First-principles data

DFT (r2SCAN) predicts that MoRh2 [Pnma, #62] has a conventional cell volume (12 atoms) of 170.4 Å³ and a volume per atom of 14.20 Å³.
MACE-MPA-0 (machine-learned potential) predicts that SiSn [Pmma, #51] has a conventional cell volume of 108.9 Å³, a number of atoms in the cell of 4 and a volume per atom of 27.22 Å³.
DFT (PBEsol) gives CdPt3 [Pm-3m, #221] a conventional cell volume of 63.09 Å³ and a number of atoms in the cell of 4.
PBE+D3(BJ) gives ZrCl3 [P63/mcm, #193] a conventional cell volume of 206.0 Å³, a number of formula units Z of 2 and a volume per atom of 25.75 Å³.
PET-MAD-S 1.6 (machine-learned potential) predicts that PtTe [R-3m, #166] has a conventional cell volume (hexagonal axes) of 283.5 Å³ and a number of atoms in the cell of 12.
DFT (PBEsol) gives Zn3Sc2O6 [R3m, #160] a conventional cell volume (hexagonal axes) of 397.6 Å³, a number of atoms in the cell of 33 and a volume per atom of 12.05 Å³.
hybrid DFT (HSE06) predicts that BaCa4Cd [P4/mmm, #123] has a conventional cell volume of 252.5 Å³ and a number of formula units Z of 1.
DFT (r2SCAN) gives CrTaO4 [I41md, #109] a conventional cell volume of 260.6 Å³ and a number of atoms in the cell of 24.
DFT (r2SCAN) gives Rh2PdGe2 [P4/mbm, #127] a conventional cell volume of 144.6 Å³ and a number of atoms in the cell of 10.
PET-MAD-S 1.6+D3(BJ) (machine-learned potential) predicts that AlSb has a conventional cell volume of 232.9 Å³ and a number of formula units Z of 4.
PET-OMAD-S (machine-learned potential) predicts that In5AlAs4P2 [P1] has a conventional cell volume (12 atoms) of 315.5 Å³.
DFT (r2SCAN) predicts that Fe3Sn2Pb [P-6m2, #187] has a conventional cell volume of 114.9 Å³ and a number of formula units Z of 1.
DFT (r2SCAN) gives K2LiAgP2O7 [C2221, #20] a conventional cell volume of 707.2 Å³, a number of formula units Z of 4 and a volume per atom of 13.60 Å³.
revPBE predicts that SrCuOF [P4/nmm, #129] has a conventional cell volume of 115.3 Å³ and a number of formula units Z of 2.
PET-OMat-S (machine-learned potential) predicts that PdPt2Bi2 [R-3m] has a conventional cell volume (hexagonal axes, Z = 3) of 328.7 Å³.
SevenNet-l3i5 (machine-learned potential) gives WSnS2Te2 [Imm2, #44] (remark: doubtful: it relaxed to a cell whose proportions differ from the given one's by over 8%) a conventional cell volume of 703.4 Å³ and a number of formula units Z of 4.
PBE+U gives EuIrAs [P213] a conventional cell volume (12 atoms) of 280.9 Å³.
DFT (r2SCAN) gives MgIr2Zn3Si2 [P3m1, #156] a conventional cell volume (8 atoms) of 120.6 Å³ and a volume per atom of 15.07 Å³.
PW91 predicts that Ba2HfReO6 [P4/mmm, #123] has a conventional cell volume (Z = 1) of 140.4 Å³ and a volume per atom of 14.04 Å³.
DFT (PBEsol) gives ScZrRuIr [Imm2, #44] a conventional cell volume of 132.6 Å³ and a number of formula units Z of 2.
rSCAN predicts that In2CN [R-3m, #166] has a conventional cell volume (hexagonal axes, 24 atoms) of 316.1 Å³.
optPBE-vdW predicts that Ni3Al5 [C2/m] has a conventional cell volume of 216.6 Å³, a number of atoms in the cell of 16 and a volume per atom of 13.54 Å³.
hybrid DFT (HSE06) predicts that Se6S [C2, #5] has a conventional cell volume (Z = 8) of 1928 Å³.
MACE-MPA-0 (machine-learned potential) gives ZrPd5 [Cmmm] a conventional cell volume of 194.9 Å³ and a number of formula units Z of 2.
DFT (r2SCAN) gives LiGaSi2As4 [I-4, #82] a conventional cell volume (Z = 2) of 344.8 Å³ and a volume per atom of 21.55 Å³.
DFT (PBE) predicts that PtGeSeTe [R3m, #160] has a conventional cell volume (hexagonal axes) of 265.7 Å³, a number of formula units Z of 3 and a volume per atom of 22.14 Å³.
DFT (r2SCAN) predicts that MgCd3Te4 [P21/m] has a conventional cell volume of 450.0 Å³ and a number of atoms in the cell of 16.
DFT (PBEsol) gives Mg2La2Ag2Si3Ge [C2, #5] a conventional cell volume of 400.8 Å³ and a number of formula units Z of 2.
DFT (r2SCAN) predicts that Co3Ir5 [Amm2, #38] has a conventional cell volume (16 atoms) of 211.0 Å³ and a volume per atom of 13.19 Å³.
DFT (r2SCAN) gives GdTbO2Se [P3m1, #156] a conventional cell volume (5 atoms) of 88.85 Å³.
DFT (PBE) predicts that YInN2 [Imm2, #44] has a conventional cell volume of 448.0 Å³, a number of formula units Z of 8 and a volume per atom of 14.00 Å³.
PET-MAD-S 1.6 (machine-learned potential) gives LiAt [F-43m, #216] a conventional cell volume of 295.8 Å³, a number of atoms in the cell of 8 and a volume per atom of 36.98 Å³.